Simulation summary

1. BaSrZnAs2(010) slab [Cmc21], top layer Ba, then As, from the bulk band edges: DFT-HSE06 surface EA 1.52 eV